Calculated properties

r2SCAN with hybrid band edges run on 4H-SiC/a-Sr0.8Hf0.2O1.2 interface (remark: a learned potential made the glass; this method failed a lab check: barrier for electrons) finished: electron barrier = -0.286 eV
r2SCAN+SOC run on VTa2Se2S4 (R3m) finished: magnetic anisotropy constant = -4.37 MJ/m³, magnetic anisotropy energy = -4.9 meV per magnetic atom, spin magnetisation = 0.14 T
r²SCAN run on RuInO4 (P2_1/c) finished: electron effective mass = 2.10 m_e
r2SCAN+U run on Ca2CoO4 (Immm) finished: absorption of a small sphere in water (400 to 700 nm) = 19 μm²/μm³, absorption of a small sphere in water (700 to 1350 nm) = 12 μm²/μm³
r²SCAN run on AlCa (Pbcm) finished: electrons per atom (filled shells, Al 3p) = 2.9, band centre from the Fermi level (filled shells, Al 3p) = -1.82 eV
r2SCAN+U run on ordered Ga0.5Al0.5VO3 (R3) finished: bulk over shear modulus = 2.85, longitudinal sound speed = 8.14 km/s, transverse sound speed = 3.98 km/s, mean sound speed = 4.47 km/s, Debye temperature = 625 K, minimum lattice thermal conductivity = 2.0 W/(m K)
r2SCAN+rVV10 run on face-centered cubic Pt(100)/cubic PbSe(100) interface (remark: this method failed a lab check: work of separation) finished: work of separation = 2.05 J/m²
r²SCAN run on GaZn2 (Cmcm) finished: plasma frequency = 9.96 eV, rms Fermi velocity = 14.9 ×10⁵ m/s, resistivity times mean free path = 7.66 ×10⁻¹⁶ Ω m², lowest plasma frequency = 7.74 eV, highest plasma frequency = 11.01 eV, resistivity times mean free path along best axis = 6.19 ×10⁻¹⁶ Ω m²
r²SCAN run on Sr5Ba4 (I4/mmm) finished: states at the Fermi level = 1.10 per eV per atom
r2SCAN+rVV10 run on C10H5BrF6O3S (P-1) finished: electron effective mass = 9.90 m_e
r2SCAN+rVV10 run on AgBaP (I4_1md) finished: energy above hull = 36 meV/atom, cohesive energy = 3.84 eV/atom, density = 5.96 g/cm³
r²SCAN run on UCa2O5 (P2_1/c) finished: hole mass (along b) = 2.8 m_e, hole mass (at 3° from a) = 8.3 m_e
GGA-PBEsol run on Al2Cu2AgRh3 (Pmmm) finished: density of states within about 0.2 eV of the Fermi level = 0.397 states/eV per atom, shear modulus (Hill average) = 77.09 GPa, Young's modulus (Hill average) = 204.0 GPa, Poisson's ratio (Hill average) = 0.323, longitudinal speed of sound in a polycrystal = 5.604 km/s, transverse speed of sound in a polycrystal = 2.866 km/s
r²SCAN run on NbS (I41md) finished: reflectance (450 nm) = 50 %, reflectance (550 nm) = 52 %, reflectance (633 nm) = 45 %, reflectance (650 nm) = 44 %
r2SCAN+rVV10 run on YTeO6N (Cmce) finished: energy above hull = 20 meV/atom, cohesive energy = 4.90 eV/atom, density = 4.23 g/cm³, formation energy with spin-orbit coupling = -1.702 eV/atom
r2SCAN+rVV10 run on C18H18ClNO (P-1) finished: calculated band gap = 3.06 eV
PBEsol+DMFT at 600 K with a fixed double counting run on Ga3Fe2Mn4 (P-3m1) finished: magnetic ions' share of the states at the poorer edge of the gap by DMFT, taken as 0 if there is no gap or a wide band sets it = 0.00 %, mean lasting moment of the Mn atoms by DMFT = 2.95 μB
r²SCAN run on Mo2W5Nb5 (C2/m) finished: states at Fermi level with spin-orbit coupling = 0.50 per eV per atom
r²SCAN run on ordered AuIn0.5Ga0.5O3 (C2/c) finished: electron density of states mass = 2.6 m_e, effective density of conduction states at 300 K = 1.1e+20 per cm³, distance to the next conduction band = 0.00 eV, hole mass = 2.2 m_e, hole density of states mass = 7.2 m_e, effective density of valence states at 300 K = 4.8e+20 per cm³
GGA-PBEsol run on beta-SrCN2, (10-10) face, 6.8 Å film finished: surface energy = 0.86 J/m2
r2SCAN+rVV10 run on C49 HfGe2(010)/cubic CdF2(110) interface (remark: this method failed a lab check: work of separation) finished: work of separation = 1.91 J/m²
r²SCAN run on CaZn3Al2 (Cmcm) finished: states at the Fermi level = 0.22 per eV per atom
r²SCAN run on AuCu on top of a-HfO2 (remark: a learned potential made the glass; this method failed a lab check: effective work function on HfO₂) finished: effective work function = 4.38 eV
HSE06+SOC run on K3VO10S2 (P2_1), holes (remark: The holes are so heavy that they may hop rather than move in bands, which the calculation assumes) finished: highest power factor over relaxation time (300 K) = 0.36 ×10¹⁰ W/(m K² s), highest power factor over relaxation time (600 K) = 0.35 ×10¹⁰ W/(m K² s), highest power factor over relaxation time (900 K) = 0.45 ×10¹⁰ W/(m K² s)